1. La4Ni (space group No. 87): r2SCAN magnetization M 0.00 μ_B/atom
2. LiHg2CdF8 (space group P-1): r2SCAN magnetization M 0.08 μ_B/atom
3. YB4 (space group No. 127): r2SCAN magnetization M 0.00 μ_B/atom
4. Sc2MnSi2 (space group C2/m): r2SCAN magnetization M 0.00 μ_B/atom
5. Tl2ReCl2F4 (space group No. 12): r²SCAN+rVV10 magnetization M 0.00 μ_B/atom
6. Cr2RhPt (space group No. 119): r2SCAN magnetization M 0.00 μ_B/atom
7. Sc2NiGa2 (space group No. 38): r2SCAN magnetization M 0.00 μ_B/atom
8. TiTe (space group No. 194): r2SCAN magnetization M 0.00 μ_B/atom
9. K2Sc2PuS6 (space group No. 12): r²SCAN+rVV10 magnetization M 0.36 μ_B/atom
10. half-Heusler HfPdSn (space group F-43m): r2SCAN magnetization M 0.00 μ_B/atom
11. RaPa4O10 (space group No. 139): r2SCAN magnetization M 0.00 μ_B/atom
12. K2YNb6Cl18 (space group No. 148): r2SCAN magnetization M 0.04 μ_B/atom
13. iseite (Mn2Mo3O8): r²SCAN+rVV10 magnetization M 0.00 μ_B/atom
14. TaSbO4 (space group Pna21): r²SCAN+rVV10 magnetization M 0.00 μ_B/atom
15. Fe2P2O7 (space group No. 12), +0.5% strain applied along the [010] axis: TPSS magnetization M 0.73 μ_B/atom
16. CaUGe2O7 (space group C2): r²SCAN+U magnetization M 0.18 μ_B/atom
17. Gd2YNi3Al3 (space group Amm2): r2SCAN magnetization M 0.00 μ_B/atom
18. AgSbSe2 (space group R-3m): r²SCAN+D4 magnetization M 0.00 μ_B/atom
19. MnFeGa (space group No. 62): r2SCAN magnetization M 1.91 μ_B/atom
20. VHf2S3Se3 (space group No. 156), fixed VPt2S3Se3 cell: optB88-vdW magnetization M 0.12 μ_B/atom
21. Zr7Tl2C6 (space group No. 166): r2SCAN magnetization M 0.00 μ_B/atom
22. Li2Fe2Si4O11 (space group No. 2): r²SCAN+U magnetization M 0.42 μ_B/atom
23. Mn2GeSe4 (space group Pnma): r2SCAN magnetization M 0.00 μ_B/atom
24. RbNa2MnBr6 (space group No. 1): r²SCAN+U+rVV10 magnetization M 0.40 μ_B/atom
25. MgHf2N3 (space group Pnma): r2SCAN magnetization M 0.00 μ_B/atom
26. Ba4Fe2WMoO12 (space group C2): r²SCAN+U magnetization M 0.00 μ_B/atom
27. Sc8MnZn2 (space group No. 12): r2SCAN magnetization M 0.00 μ_B/atom
28. AcMo3(BO3)4 (space group No. 155): r²SCAN+U magnetization M 0.00 μ_B/atom
29. Ni2AlO4 (space group No. 227): r²SCAN+U magnetization M 0.43 μ_B/atom
30. chalcopyrite ZnSiAs2: r²SCAN+rVV10 magnetization M 0.00 μ_B/atom
31. Mn3Ga4 (space group No. 166), (10-11) slab, 3.5-Å-thick slab: HISS magnetization M 1.66 μ_B/atom
32. NaInO2 (space group No. 166): r2SCAN magnetization M 0.00 μ_B/atom